tetragonal Ir2TaHfCa in I-4m2 by r2SCAN meta-GGA => Fermi-level DOS including spin-orbit effects 0.56 per eV per atom, atomisation energy per atom including spin-orbit effects 6.41 eV per atom
orthorhombic AlGa3IrCa in Pmma by r2SCAN meta-GGA => Fermi-level DOS including spin-orbit effects 0.21 per eV per atom
tetragonal Cu2TlSe2 in I4/mmm by r2SCAN meta-GGA => Fermi-level DOS including spin-orbit effects 0.45 per eV per atom
hexagonal Al3Au2IrHf3 in P-62m by r2SCAN meta-GGA => Fermi-level DOS including spin-orbit effects 0.44 per eV per atom
Ti3TaSn2C2 in P3m1 by r2SCAN meta-GGA => Fermi-level DOS including spin-orbit effects 0.46 per eV per atom
Mg2CuAu4Sn in R-3m by r2SCAN meta-GGA => Fermi-level DOS including spin-orbit effects 0.27 per eV per atom
tetragonal Pd2BaSbP in I4/mmm by r2SCAN meta-GGA => Fermi-level DOS including spin-orbit effects 0.37 per eV per atom
Ba4TeSeI2 in P2/m by r2SCAN+rVV10 => Fermi-level DOS including spin-orbit effects 0.46 per eV per atom
Ba6Pt2AuBr3 in C2/m by r2SCAN+rVV10 => Fermi-level DOS including spin-orbit effects 0.73 per eV per atom
orthorhombic ordered HgSe0.25S0.75 in Pmn21 by r2SCAN+rVV10 => Fermi-level DOS including spin-orbit effects 0.004 per eV per atom
tetragonal Pd9FeSb2 in P4/mmm by r2SCAN meta-GGA => Fermi-level DOS including spin-orbit effects 0.43 per eV per atom
tetragonal Sn4AlPd15 in P4/mmm by r2SCAN meta-GGA => Fermi-level DOS including spin-orbit effects 0.49 per eV per atom
monoclinic Cu3Pt8B2 in C2/m by r2SCAN meta-GGA => Fermi-level DOS including spin-orbit effects 0.42 per eV per atom, atomisation energy per atom including spin-orbit effects 5.13 eV per atom
tetragonal AlAu6Sr in P4/mmm by r2SCAN meta-GGA => Fermi-level DOS including spin-orbit effects 0.43 per eV per atom
tetragonal AuCu2Y4Sb8 in I-42m by r2SCAN meta-GGA => Fermi-level DOS including spin-orbit effects 0.25 per eV per atom
tetragonal Sn3Pt12Zr in P4/mmm by r2SCAN meta-GGA => Fermi-level DOS including spin-orbit effects 0.30 per eV per atom